Formula, Space group, Case, Functional, Remark, Result
SrAu3Zn2, P6/mmm, "Li substituting for Zn, 25% Li", WC, doubtful, average DOS within approximately ±0.4 eV of the Fermi level 0.378 states/eV per atom
Ag2MnSiSe4, Pmn21, -, r2SCAN+rVV10, -, lattice vibrational free energy at 50 K 27 meV/atom; lattice vibrational free energy at 100 K 21 meV/atom; lattice vibrational free energy at 200 K -5 meV/atom; lattice vibrational free energy at 298 K -41 meV/atom; lattice vibrational free energy at 600 K -196 meV/atom; lattice vibrational free energy at 1000 K -460 meV/atom
Pd4TiHf2As4, Pm, -, DFT (r2SCAN), -, elastic constant C46 -0.9 GPa
IrNiSe4, C2/m, -, r2SCAN+rVV10, -, width of the hyperbolic frequency range 0.00 eV; mean interband ε″ (800–2500 nm) 32
Ag7Al, Fm-3m, -, PET-OMAD-S (machine-learned potential), -, longitudinal wave velocity of the polycrystalline aggregate 4.075 km s⁻¹; v_t (polycrystal) 1.969 km s⁻¹; Debye temperature from elastic wave velocities 259.1 K
CsNaSnO3, Cmcm, -, DFT (r2SCAN), -, m_e* (DOS) 0.40 m0; N_c at 300 K 6.3e+18 cm⁻³; ΔE to next CB 2.67 eV; effective mass (holes) 2.0 m0; DOS effective mass m*_DOS (holes) 7.8 m0; valence band effective density of states N_v at 300 K 5.5e+20 cm⁻³
CrCaSi2O6, Pbca, -, r2SCAN+U, -, largest local spin moment inside an integration sphere 3.09 μB; E(best non-AM order) − E(best AM order) -0.4 meV per magnetic atom
rock-salt lanthanum phosphide, -, "calcium at the lanthanum position (Ca_{La}), in the growth environment that most promotes this defect", r2SCAN+rVV10 with HSE06 band edges, -, formation energy at the VBM for charge state 0 0.77 eV; formation energy at the VBM for charge state -1 0.77 eV
PuScAcO6, P-31c, -, r2SCAN+U, -, Sc 3d PDOS per atom integrated over occupied states 1.2; occupied Sc 3d band center relative to the valence band maximum -2.92 eV; Ac 6d PDOS per atom integrated over occupied states 0.9; occupied Ac 6d band center relative to the valence band maximum -3.09 eV; Ac 5f PDOS per atom integrated over occupied states 0.4; occupied Ac 5f band center relative to the valence band maximum -2.37 eV
BaMnF4, Cmc21, "(100) surface, ending in half a plane of BaMnF4 over BaMnF4, from the bulk band edges", r2SCAN+U, -, surface EA 0.56 eV
Na (100) [Im-3m] on top of CoSn2 (101) [I4/mcm], -, -, r2SCAN+rVV10, -, work of separation 0.998 J m⁻²; shortest interfacial contact distance 2.70 angstrom; ΔΦ (Na relative to CoSn2) -1.76 eV
SnRuZr, P-62m, -, PET-OMat-S (machine-learned potential), -, bulk elastic modulus 147 GPa
Pt2TiHf3N, Immm, -, DFT (r2SCAN), -, small-sphere absorption in water over the 400–700 nm range 15 μm²/μm³; small-sphere absorption in water over the 700–1350 nm range 4.5 μm²/μm³
NiRbAsF6, P3, -, r2SCAN+U, -, Rb 4p PDOS per atom integrated over occupied states 6.0; occupied Rb 4p band center relative to the valence band maximum -8.27 eV; Ni 3d PDOS per atom integrated over occupied states 8.1; occupied Ni 3d band center relative to the valence band maximum -2.30 eV; As 4s PDOS per atom integrated over occupied states 1.7; occupied As 4s band center relative to the valence band maximum -7.22 eV
NdLi3Se3, R-3, -, hybrid DFT (HSE06), 4f levels left out, theoretical bandgap energy 3.21 eV
Pt3Ag, R-3m, -, DFT (r2SCAN), -, average Bader volume of Pt 16.0 Å³; average Bader volume of Ag 14.6 Å³
HfSnSe4, P2/m, -, r2SCAN+rVV10, -, elastic constant C44 9.8 GPa; elastic constant C55 8.9 GPa; elastic constant C66 32.1 GPa; elastic constant C15 -2.2 GPa; elastic constant C25 3.1 GPa; elastic constant C35 0.1 GPa
C16H20F12O4, P-1, -, r2SCAN+rVV10, -, energy above the convex hull 273 meV/atom; atomisation energy per atom 4.47 eV/atom; density 1.79 g/cm³
Ti3NbPd, C2/m, -, DFT (r2SCAN), -, average Bader charge of Ti 0.74 e; average Bader charge of Nb -0.79 e; average Bader charge of Pd -1.42 e
AuRbCl2, R-3m, -, r2SCAN with spin–orbit coupling, -, valence-band spin splitting 0.00 meV; VB spin-splitting coefficient α 0.00 eV Å; SOC-induced conduction-band spin splitting 0.00 meV; conduction-band spin-splitting constant α 0.00 eV Å
Ba7Ru4O15Cl2, R-3m, -, DFT (r2SCAN), -, slope of ln(magnetic moment) vs. ln(volume) 0.25; modulus of hydrostatic compression 69.5 GPa
Cs2PbNiBr6, Fm-3m, -, r2SCAN+U+rVV10 shifted to the HSE06 gap, -, "direct absorption onset at α = 10 μm⁻¹ 2.95 eV; linear absorption coefficient (direct transitions, 589 nm) 0.00 per μm; η_max of an ideal 0.5 μm thick solar cell (direct transitions only) 6.2 %"
MnPd (001) [P4/mmm]/BaMgF4 (010) [Cmc2_1] interface, -, -, r2SCAN+rVV10 with HSE06 band edges, this method failed a lab check: a barrier's change between two metals on one substrate, n-type SBH 3.23 eV; p-type SBH 6.24 eV
RhHf3, Fm-3m, -, DFT (r2SCAN), -, minimum optical phonon frequency ω_min at the Γ point (imaginary modes negative) 108.9 1/cm; electron mean free path λ (300 K) 1.669 nm